Computed values

GGA-PBEsol predicts that Ag2S in P212121 has a cell volume V of 208.4 Å³ and a number of formula units Z of 4.
r²SCAN predicts that GaPO4 in I-4 has a unit cell volume (Z = 2) of 179.4 Å³.
HSE06 predicts that Y2SiS in R-3m, No. 166 has a cell volume (hexagonal axes, Z = 3) of 279.0 Å³ and a volume per atom of 23.25 Å³.
r2SCAN+rVV10 gives C12H6O2S2 in P21/c, No. 14 a cell volume (Z = 2) of 481.8 Å³.